PBEsol predicts that CaO3Ta (space group R3c) has a lowest optical phonon at the zone centre (negative if imaginary) of 101.2 cm⁻¹.
r2SCAN gives Pt4Si3TaY2 (space group P-4m2) a states at the Fermi level per eV per atom of its element (Y 4d) of 0.70, a states at the Fermi level per eV per atom of its element (Ta 5d) of 0.55, a states at the Fermi level per eV per atom of its element (Pt 5d) of 0.33 and a states at the Fermi level per eV per atom of its element (Si 3p) of 0.28.
r2SCAN gives N5ScTi3 (space group Pbam) a formation energy of -1.8 eV per atom.
r2SCAN predicts that AlCd3InO6 (space group R3m) has a lattice thermal conductivity along a at 300 K by the Boltzmann equation in r2SCAN of 8.48 W/(m K), a lattice thermal conductivity along b at 300 K by the Boltzmann equation in r2SCAN of 8.48 W/(m K), a lattice thermal conductivity along c at 300 K by the Boltzmann equation in r2SCAN of 2.43 W/(m K), a free path beyond which half of the heat is carried at 300 K by the Boltzmann equation in r2SCAN of 20.1 nm, a mean lattice thermal conductivity with one isotope of each element at 300 K by the Boltzmann equation in r2SCAN of 6.54 W/(m K) and a share of the heat-carrying phonons' scattering that is by four-phonon collisions at 300 K by the Boltzmann equation in r2SCAN of 11.9 %.
r2SCAN predicts that B6CaPt12 (space group R-3m) has a volume of 15 Å³ per atom.
r²SCAN+rVV10 predicts that CuFr2I4 (space group P21/m) has a nearest neighbours (Cu–I) of 2.56 Å and a nearest neighbours (Fr–I) of 3.80 Å.
PBEsol gives CN2Sc6 (space group C2/m) (remark: without LO-TO splitting) a highest zone-center phonon frequency of 545 cm⁻¹.
r2SCAN gives a neutral Ni-site vacancy in sederholmite (NiSe) (Ni-rich) a unrelaxed formation energy of 0.65 eV and a change of net moment of 1.9 μB.
r²SCANh predicts that In14O15 (space group Cm) has a volume of 18 Å³ per atom.
r2SCAN predicts that LiLa(CO3)2 (space group C2/c) (at 600 K) has a median speed (heat carriers) of 2.9 km/s.
r2SCAN predicts that Ta4Mn5Al (space group P4/mmm) has a resistivity times mean free path along worst axis of 108 ×10⁻¹⁶ Ω m² and a spin polarisation of current of 5 %.
r2SCAN predicts that AlAu2CaGa (space group I-4m2) has a resistivity at 300 K of 17 μΩ cm.